AlFeHfMn [F-43m] by r2SCAN (remark: the magnetic order is undecided) => total magnetic moment per formula unit 4.0 μB